Li$_2$ScIn (space group #225) was studied in PBEsol, where its volume of the unit cell (Z = 4) equals 279.7 Å³ and its volume per atom equals 17.48 Å³.
Rh$_2$VGa (space group #123) was studied in r2SCAN, where its unit cell volume equals 54.24 Å³ and its number of atoms in the cell equals 4.
HfZr$_4$PtS$_{12}$ (space group #12) was studied in r2SCAN+D3(BJ), where its volume of the conventional unit cell (36 atoms) equals 797.0 Å³ and its volume per atom equals 22.14 Å³.
Within r2SCAN, Hf$_2$Ti$_2$NbN$_5$ (space group #166) is found to have a volume of the conventional unit cell (hexagonal axes) of 319.2 Å³ and a number of atoms in the cell of 30.
Within rigid-ion Morse (force field), MgZnSnO4 (space group Imma) is found to have a cell volume of 319.7 Å³ and a number of atoms in the cell of 28.
Ba2Ru2AsP (space group Imma) was studied in PBEsol, where its unit-cell volume equals 647.3 Å³, its number of atoms in the cell equals 24 and its volume per atom equals 26.97 Å³.
Within r2SCAN+SOC, In$_4$AsSb$_3$ (space group #160) is found to have a conventional cell volume (hexagonal axes) of 804.0 Å³, a number of formula units Z of 3 and a volume per atom of 33.50 Å³.
Within CHGNet 0.3.0 (machine-learned potential), FeTiF6 (space group P-1) (remark: not the ground state) is found to have a unit cell volume of 119.2 Å³ and a number of atoms in the cell of 8.
Within MACE-MPA-0 (machine-learned potential), YZr$_2$Al$_6$ (space group #191) is found to have a unit cell volume of 167.9 Å³ and a number of atoms in the cell of 9.
NiOs$_9$Cu$_6$Zn$_2$H$_2$ (space group #156) was studied in r2SCAN, where its cell volume (20 atoms) equals 243.2 Å³.
SrMn2As2 (space group P-3m1) was studied in r2SCANh, where its cell volume (Z = 1) equals 118.1 Å³ and its volume per atom equals 23.62 Å³.
Within BEEF-vdW, SrNiGaGe$_2$ (space group #107) is found to have a unit cell volume (Z = 2) of 199.8 Å³ and a volume per atom of 19.98 Å³.
Au$_4$Cu$_5$Zn (space group #12) was studied in PET-OMat-S (machine-learned potential), where its volume of the conventional unit cell equals 291.4 Å³ and its number of formula units Z equals 2.
MoPt2-type VPt$_2$ was studied in OFR2, where its volume of the conventional unit cell equals 85.44 Å³, its number of formula units Z equals 2 and its volume per atom equals 14.24 Å³.
Hf$_2$V$_3$N$_5$ (space group #187) was studied in r2SCAN, where its volume of the conventional unit cell equals 98.68 Å³ and its number of formula units Z equals 1.
In$_5$GaSb$_6$ (space group #156) was studied in PBE, where its conventional cell volume equals 425.4 Å³ and its number of atoms in the cell equals 12.